{"compound": "IrPdZnAl", "space_group": "P4mm", "system": "193Ir Mössbauer spectrum", "method": "r²SCAN", "δ(Ir) relative to metallic Ir [mm/s]": -0.79}
{"compound": "YIr4Sn6", "space_group": "I-42m", "system": "193Ir Mössbauer spectrum", "method": "r²SCAN", "δ(Ir) relative to metallic Ir [mm/s]": -0.69}
{"compound": "Ca2IrPdN", "space_group": "P4/mmm", "system": "193Ir Mössbauer spectrum", "method": "r²SCAN", "δ(Ir) relative to metallic Ir [mm/s]": 1.56}
{"compound": "CoNi4Ir", "space_group": "P-1", "system": "193Ir Mössbauer spectrum", "method": "r²SCAN", "δ(Ir) relative to metallic Ir [mm/s]": 0.90}
{"compound": "Hf2IrB2", "space_group": "P4/mbm", "system": "193Ir Mössbauer spectrum", "method": "r²SCAN", "δ(Ir) relative to metallic Ir [mm/s]": 0.92}
{"compound": "Cu2FeIrO4", "space_group": "P-3m1", "system": "193Ir Mössbauer parameters", "method": "r²SCAN", "δ(Ir) relative to metallic Ir [mm/s]": -1.98}
{"compound": "Nb8Ir", "space_group": "Fmmm", "system": "193Ir Mössbauer parameters", "method": "r²SCAN", "δ(Ir) relative to metallic Ir [mm/s]": 1.52}
{"compound": "CaMg4Ir", "space_group": "Pmma", "system": "193Ir Mössbauer parameters", "method": "r²SCAN", "δ(Ir) relative to metallic Ir [mm/s]": 1.22}
{"compound": "Mg4IrBi", "space_group": "C2/c", "system": "193Ir Mössbauer spectrum", "method": "r²SCAN", "δ(Ir) relative to metallic Ir [mm/s]": 0.38}
{"compound": "Zr3IrZn2", "space_group": "P-3m1", "system": "193Ir Mössbauer parameters", "method": "r²SCAN", "δ(Ir) relative to metallic Ir [mm/s]": 1.75}
{"compound": "Zr2IrGa2", "space_group": "P4/mnc", "system": "193Ir Mössbauer spectrum", "method": "r²SCAN", "δ(Ir) relative to metallic Ir [mm/s]": -0.09}
{"compound": "Nb5Ir", "space_group": "Cmmm", "system": "193Ir Mössbauer spectrum", "method": "r²SCAN", "δ(Ir) relative to metallic Ir [mm/s]": 1.47}
{"compound": "Fe2Ni6Ir", "space_group": "C2/m", "system": "193Ir Mössbauer parameters", "method": "r²SCAN", "δ(Ir) relative to metallic Ir [mm/s]": 0.82}
{"compound": "Y2Ir2In", "space_group": "Immm", "system": "193Ir Mössbauer parameters", "method": "r²SCAN", "δ(Ir) relative to metallic Ir [mm/s]": 1.24}
{"compound": "Sc4Ir2Si", "space_group": "R-3m", "system": "193Ir Mössbauer parameters", "method": "r²SCAN", "δ(Ir) relative to metallic Ir [mm/s]": 2.29}
{"compound": "LaIrCuAl5", "space_group": "Imm2", "system": "193Ir Mössbauer parameters", "method": "r²SCAN", "δ(Ir) relative to metallic Ir [mm/s]": 1.02}
{"compound": "Ba2IrAuC", "space_group": "P4/mmm", "system": "193Ir Mössbauer parameters", "method": "r²SCAN", "δ(Ir) relative to metallic Ir [mm/s]": 1.96}
{"compound": "La4Ir2Au5", "space_group": "P2/m", "system": "193Ir Mössbauer parameters", "method": "r²SCAN", "δ(Ir) relative to metallic Ir [mm/s]": 1.83}
{"compound": "SrNiIrAs2", "space_group": "I-4m2", "system": "193Ir Mössbauer parameters", "method": "r²SCAN", "δ(Ir) relative to metallic Ir [mm/s]": -0.38}